intermetallic Mg2AgZn [P4/mmm] was studied in DFT-r2SCAN, where its field gradient Vzz (Zn) equals 0.12 ×10²¹ V/m², its field gradient's asymmetry (Zn) equals 0.00, its quadrupole coupling size (Zn) equals 0.344 MHz and its highest NQR line (Zn) equals 0.103 MHz. Within DFT-r2SCAN, PbFCl-type praseodymium oxychloride is found to have a field gradient Vzz (O) of 0.115 ×10²¹ V/m², a field gradient's asymmetry (O) of 0.00, a quadrupole coupling size (O) of 0.071 MHz, a highest NQR line (O) of 0.021 MHz, a field gradient Vzz (Cl) of -0.35 ×10²¹ V/m² and a field gradient's asymmetry (Cl) of 0.00. Within r²SCAN+rVV10, NH4MgPO4·6H2O [Pmn21] is found to have a field gradient Vzz (N) of -0.66 ×10²¹ V/m², a field gradient's asymmetry (N) of 0.93, a quadrupole coupling size (N) of 0.329 MHz, a highest NQR line (N) of 0.323 MHz, a field gradient Vzz (Mg) of 0.78 ×10²¹ V/m² and a field gradient's asymmetry (Mg) of 0.44. intermetallic Sc4NiRu2 [R-3m] was studied in DFT-r2SCAN, where its field gradient Vzz (Ni) equals 0.20 ×10²¹ V/m², its field gradient's asymmetry (Ni) equals 0.00, its quadrupole coupling size (Ni) equals 0.786 MHz, its highest NQR line (Ni) equals 0.393 MHz, its field gradient Vzz (Ru) equals -0.66 ×10²¹ V/m² and its field gradient's asymmetry (Ru) equals 0.00. Within r²SCAN+rVV10, SrPdSb [P-6m2] is found to have a field gradient Vzz (Sr) of -2.00 ×10²¹ V/m², a field gradient's asymmetry (Sr) of 0.00, a quadrupole coupling size (Sr) of 14.8 MHz, a highest NQR line (Sr) of 2.46 MHz, a field gradient Vzz (Pd) of 8.42 ×10²¹ V/m² and a field gradient's asymmetry (Pd) of 0.00. intermetallic RbK3Cd2Sn2 [Pm] was studied in DFT-r2SCAN, where its field gradient Vzz (Rb) equals -2.49 ×10²¹ V/m², its field gradient's asymmetry (Rb) equals 0.43, its quadrupole coupling size (Rb) equals 8.05 MHz, its highest NQR line (Rb) equals 4.15 MHz, its field gradient Vzz (Cd) equals -24.5 ×10²¹ V/m² and its field gradient's asymmetry (Cd) equals 0.19. the cesium actinium tin sulfide CsAcSnS4 [P2_1/m] was studied in r²SCAN+rVV10, where its field gradient Vzz (Cs) equals 4.39 ×10²¹ V/m², its field gradient's asymmetry (Cs) equals 0.22, its quadrupole coupling size (Cs) equals 0.364 MHz, its highest NQR line (Cs) equals 0.078 MHz, its field gradient Vzz (Ac) equals 20.1 ×10²¹ V/m² and its field gradient's asymmetry (Ac) equals 0.86. Within r²SCAN+rVV10, the thallium bismuth magnesium bromide TlBiMgBr6 [P-31c] is found to have a field gradient Vzz (Tl) of -1.32 ×10²¹ V/m², a field gradient's asymmetry (Tl) of 0.00, a field gradient Vzz (Bi) of 0.64 ×10²¹ V/m², a field gradient's asymmetry (Bi) of 0.00, a quadrupole coupling size (Bi) of 6.58 MHz and a highest NQR line (Bi) of 1.10 MHz. intermetallic YPd4Pt [C2/m] was studied in DFT-r2SCAN, where its field gradient Vzz (Y) equals -1.82 ×10²¹ V/m² and its field gradient's asymmetry (Y) equals 0.13. the cesium cadmium manganese iodide CsCd2MnI8 [P-1] was studied in r²SCAN+U+rVV10, where its field gradient Vzz (Mn) equals 1.52 ×10²¹ V/m², its field gradient's asymmetry (Mn) equals 0.92, its quadrupole coupling size (Mn) equals 12.1 MHz and its highest NQR line (Mn) equals 3.25 MHz. Within r²SCAN+rVV10, La2BiN [P4/nmm] is found to have a field gradient Vzz (Bi) of 0.87 ×10²¹ V/m², a field gradient's asymmetry (Bi) of 0.00, a quadrupole coupling size (Bi) of 8.88 MHz, a highest NQR line (Bi) of 1.48 MHz, a field gradient Vzz (N) of -1.38 ×10²¹ V/m² and a field gradient's asymmetry (N) of 0.00. KSrScSi2O7 [P21/c] was studied in DFT-r2SCAN, where its field gradient Vzz (K) equals -2.58 ×10²¹ V/m², its field gradient's asymmetry (K) equals 0.65, its quadrupole coupling size (K) equals 3.76 MHz, its highest NQR line (K) equals 2.00 MHz, its field gradient Vzz (Sr) equals -4.27 ×10²¹ V/m² and its field gradient's asymmetry (Sr) equals 0.82. Within DFT-r2SCAN, intermetallic Ca2MgZn16 [R3m] is found to have a field gradient Vzz (Mg) of 0.00 ×10²¹ V/m². Within DFT-r2SCAN, the yttrium scandium titanium germanide YScTi2Ge2 [P4mm] is found to have a field gradient Vzz (Ti) of -0.32 ×10²¹ V/m², a field gradient's asymmetry (Ti) of 0.22, a quadrupole coupling size (Ti) of 1.91 MHz and a highest NQR line (Ti) of 0.408 MHz. Within r²SCAN+U+rVV10, the sodium indium vanadium bromide Na2InVBr6 [P1] is found to have a field gradient Vzz (In) of 0.95 ×10²¹ V/m², a field gradient's asymmetry (In) of 0.16, a quadrupole coupling size (In) of 17.8 MHz, a highest NQR line (In) of 2.96 MHz, a field gradient Vzz (V) of 6.41 ×10²¹ V/m² and a field gradient's asymmetry (V) of 0.51. Within DFT-r2SCAN, the yttrium bismuth indium oxide YBi2InO6 [P2_1/c] is found to have a field gradient Vzz (Y) of 3.24 ×10²¹ V/m², a field gradient's asymmetry (Y) of 1, a field gradient Vzz (Bi) of 17.9 ×10²¹ V/m², a field gradient's asymmetry (Bi) of 0.26, a quadrupole coupling size (Bi) of 182 MHz and a highest NQR line (Bi) of 30.2 MHz. LaRhGa2Si [Imm2] was studied in DFT-r2SCAN, where its field gradient Vzz (La) equals 1.08 ×10²¹ V/m², its field gradient's asymmetry (La) equals 0.21, its quadrupole coupling size (La) equals 5.36 MHz, its highest NQR line (La) equals 1.14 MHz, its field gradient Vzz (Rh) equals -3.30 ×10²¹ V/m² and its field gradient's asymmetry (Rh) equals 0.61. Within r²SCAN+U, SmCrTeO6 [P-31c] is found to have a field gradient Vzz (O) of 9.65 ×10²¹ V/m², a field gradient's asymmetry (O) of 0.65, a quadrupole coupling size (O) of 5.98 MHz and a highest NQR line (O) of 1.68 MHz. Within DFT-r2SCAN, the sodium calcium gallium fluoride NaCa2GaF8 [Cmmm] is found to have a field gradient Vzz (Na) of -2.33 ×10²¹ V/m², a field gradient's asymmetry (Na) of 0.67, a quadrupole coupling size (Na) of 5.86 MHz, a highest NQR line (Na) of 3.14 MHz, a field gradient Vzz (Ca) of -1.84 ×10²¹ V/m² and a field gradient's asymmetry (Ca) of 0.46. Nb2PtTe6 [C2/m] was studied in r²SCAN+rVV10, where its field gradient Vzz (Nb) equals 3.80 ×10²¹ V/m², its field gradient's asymmetry (Nb) equals 0.25, its quadrupole coupling size (Nb) equals 29.4 MHz and its highest NQR line (Nb) equals 4.88 MHz. Within DFT-r2SCAN, Rb2SeO4 [Pnma] is found to have a field gradient Vzz (Se) of -0.78 ×10²¹ V/m² and a field gradient's asymmetry (Se) of 0.69. Within r²SCAN+rVV10, Li4Ra3As4 [Immm] is found to have a field gradient Vzz (Li) of 0.096 ×10²¹ V/m², a field gradient's asymmetry (Li) of 0.10, a quadrupole coupling size (Li) of 0.093 MHz and a highest NQR line (Li) of 0.047 MHz. Within r²SCAN+U, the strontium indium chromium oxide Sr3InCrO6 [R-3c] is found to have a field gradient Vzz (Sr) of 4.80 ×10²¹ V/m², a field gradient's asymmetry (Sr) of 0.14, a quadrupole coupling size (Sr) of 35.4 MHz, a highest NQR line (Sr) of 5.89 MHz, a field gradient Vzz (In) of -10.4 ×10²¹ V/m² and a field gradient's asymmetry (In) of 0.00. praseodymium oxytelluride [I4/mmm] was studied in DFT-r2SCAN, where its field gradient Vzz (O) equals 0.76 ×10²¹ V/m², its field gradient's asymmetry (O) equals 0.00, its quadrupole coupling size (O) equals 0.469 MHz and its highest NQR line (O) equals 0.141 MHz. Within DFT-r2SCAN, intermetallic MnRh2Al8 [Immm] is found to have a field gradient Vzz (Mn) of 1.81 ×10²¹ V/m², a field gradient's asymmetry (Mn) of 0.15, a quadrupole coupling size (Mn) of 14.4 MHz, a highest NQR line (Mn) of 4.30 MHz, a field gradient Vzz (Rh) of -5.18 ×10²¹ V/m² and a field gradient's asymmetry (Rh) of 0.58. Y4Ni2InGe4 [C2/m] was studied in DFT-r2SCAN, where its field gradient Vzz (Ni) equals -2.64 ×10²¹ V/m², its field gradient's asymmetry (Ni) equals 0.54, its quadrupole coupling size (Ni) equals 10.3 MHz, its highest NQR line (Ni) equals 5.42 MHz, its field gradient Vzz (In) equals -8.48 ×10²¹ V/m² and its field gradient's asymmetry (In) equals 0.46. Within r²SCAN+U, BFe3O5 ludwigite [Pbam] is found to have a field gradient Vzz (B) of 2.64 ×10²¹ V/m², a field gradient's asymmetry (B) of 0.03, a quadrupole coupling size (B) of 2.60 MHz and a highest NQR line (B) of 1.30 MHz. Within DFT-r2SCAN, the radium strontium yttrium oxide RaSr2Y6O12 [P-6] is found to have a field gradient Vzz (Ra) of 61.1 ×10²¹ V/m² and a field gradient's asymmetry (Ra) of 0.00. Within r²SCAN+rVV10, C6H18CaN2O7 [C2/c] is found to have a field gradient Vzz (Ca) of 0.90 ×10²¹ V/m², a field gradient's asymmetry (Ca) of 0.15, a quadrupole coupling size (Ca) of 0.889 MHz, a highest NQR line (Ca) of 0.190 MHz, a field gradient Vzz (N) of -8.59 ×10²¹ V/m² and a field gradient's asymmetry (N) of 0.27. In3VO7 [Cmcm] was studied in DFT-r2SCAN, where its field gradient Vzz (V) equals -7.55 ×10²¹ V/m², its field gradient's asymmetry (V) equals 0.38, its quadrupole coupling size (V) equals 9.49 MHz and its highest NQR line (V) equals 2.00 MHz.